{"compound": "MnCs3I5", "space_group": "I4/mcm", "method": "r2SCAN+U+rVV10", "volume of the unit cell (36 atoms) [Å³]": 1666, "volume per atom [Å³]": 46.29}
{"compound": "Ga3Al2P4Sb", "space_group": "C2", "method": "MACE-MPA-0+D3(BJ) (machine-learned potential)", "unit-cell volume (20 atoms) [Å³]": 433.2}
{"compound": "Fe2Sb4O9C4F24", "space_group": "C2", "method": "r2SCAN+U+rVV10", "unit cell volume (86 atoms) [Å³]": 1332}
{"compound": "PdAuAgCu", "space_group": "I-4m2", "method": "DFT-PBEsol", "unit cell volume (8 atoms) [Å³]": 119.3}